## PaCrPbO6 in P312, trigonal
r2SCAN results
shortest Cr–O bond length: 2.00 angstrom
shortest Pb–O bond length: 2.17 angstrom
shortest Pa–O bond length: 2.20 angstrom